DFT results

Compound; Symmetry; Case; Functional; Remark; Result
Cs2NaUBr6; Fm-3m; -; r²SCAN+U; -; "valence-band separation Ev1 − Ev2 within the VBM spin channel 0.00 eV; splitting between the highest spin-up and highest spin-down valence states 2.49 eV"
C₁₀H₁₂FNO₃; P2₁; -; r²SCAN+rVV10; -; "energy above the convex hull 193 meV per atom; cohesion energy 4.82 eV atom⁻¹; theoretical density 1.48 g/cm^3"
WTaS₃Te; P3m1; under uniaxial strain of +3% in the [11̄00] direction, other dimensions fixed; DFT (r2SCAN); -; electronic density of states near the Fermi level (within about 0.2 eV) 0.432 states/eV per atom
Pd₅CrSe; P4/mmm; -; DFT (r2SCAN); metallic, and in good metals electrons carry most of the heat; "K/G 3.21; longitudinal sound velocity 4.60 km/s; shear-wave speed cs 2.16 km/s; average sound velocity 2.43 km/s; TD 288 K; theoretical minimum κL 0.78 W/m-K"
GdVO4; I41/amd; (110) surface, ending in 2 O over GdV, from the bulk band edges; hybrid DFT (HSE06); -; surface EA 4.27 eV
Rh₂S₃; R3̄; -; DFT (r2SCAN); -; "avg. Bader vol. (Rh) 14.2 Å³; avg. Bader vol. (S) 19.5 Å³"
Bi₂GeSe₄; R3m; -; r²SCAN+rVV10; -; "ab-plane effective electron mass 0.28 mₑ; electron effective mass along [001] 7.6 mₑ"
CrIr7; Fm-3m; -; PET-OMat-S (machine-learned potential); -; "speed of sound (longitudinal, polycrystalline) 5.357 km/s; polycrystalline transverse sound velocity 3.173 km/s; ΘD (elastic) 431.7 K"
V₃S₅; P1; -; DFT (r2SCAN); -; ΔEf -1.12 eV atom⁻¹
V₃TiO₈; P1; -; hybrid DFT (HSE06); -; calculated energy band gap 1.89 eV
MnFe₂Ge; F4̄3m; -; DFT (r2SCAN); -; "C_abs/V of a small sphere in water (400–700 nm) 16 μm²/μm³; C_abs/V of a small sphere in water (700–1350 nm) 7.9 μm²/μm³"
scandium(III) telluride (001)/aluminum fluoride (101̄4); -; -; r²SCAN+rVV10 with HSE06 band edges; -; "valence-band offset (film minus the substrate) 7.85 eV; conduction-band offset (film minus the substrate) -2.56 eV"